compound	symmetry	theory	result
rhombohedral LiIrPd3Zn3	No. 166	DFT (r2SCAN)	conventional cell volume (hexagonal axes, Z = 3) 323.8 Å³
LaCu3AlTc3O12	R-3	hybrid DFT (HSE06)	conventional cell volume (hexagonal axes) 624.0 Å³; number of atoms in the cell 60; volume per atom 10.40 Å³
LaNi2Ga	P63/mmc	DFT (PBEsol)	conventional cell volume (Z = 2) 141.4 Å³; volume per atom 17.67 Å³
rhombohedral BaLaNO	No. 160	DFT (PBEsol)	conventional cell volume (hexagonal axes) 232.5 Å³; number of atoms in the cell 12
trigonal Co4In3Sn2Sb	No. 156	OFR2	conventional cell volume 181.0 Å³; number of formula units Z 1
trigonal Mg3Si2Se6	No. 163	r²SCAN+rVV10	conventional cell volume (22 atoms) 498.7 Å³; volume per atom 22.67 Å³
monoclinic Y3Ga4N7	No. 12	DFT (PBEsol)	conventional cell volume (Z = 2) 332.1 Å³
orthorhombic Pd2GeSi	No. 31	MACE-MPA-0 (machine-learned potential)	conventional cell volume 124.2 Å³; number of formula units Z 2
W2ZnSi3	P4mm	mBEEF	conventional cell volume 81.52 Å³; number of atoms in the cell 6
B1 zinc oxide	-	SCAN+rVV10	conventional cell volume (Z = 4) 77.33 Å³
tetragonal ordered GeS0.8Se0.2	No. 87	PET-OMat-S (machine-learned potential)	conventional cell volume 415.0 Å³; number of atoms in the cell 20
tetragonal CdZn2S2Se	No. 119	optB88-vdW	conventional cell volume (12 atoms) 279.9 Å³; volume per atom 23.33 Å³